## TaV$_2$C$_2$ (tantalum vanadium carbide) (R$\bar{3}$m), interstitial O atom (O$_{i}$)
r²SCAN results
O-induced change in net cell magnetic moment (one atom added): 0.61 μ_B